First-principles data

Calculations on C13H18N2OS (Cc) with r2SCAN+rVV10 yield a hole mass (at 2° from the normal to the bc plane) of 2.0 m_e, a hole mass (at 2° from c) of 7.0 m_e and a hole mass (along b) of 35 m_e. With r2SCAN+rVV10, we obtain for triclinic KY₂CuBr₈ (#2) a hole mass (at 20° from the normal to the ac plane) of 4.4 m_e and a hole mass (at 19° from a) of 32 m_e.